First-principles data

Q: What does the RPA on the spins' coupling (on r²SCAN+U's orbitals) give for triclinic Cr7(PO4)6 in P-1?
A: The lead of parallel spins by the RPA is -17 meV per magnetic atom.